DFT results

According to r2SCAN, LiCd2InSe4 [Pmn2_1] has a G of 15 GPa and a modulus of elasticity in tension of 39 GPa.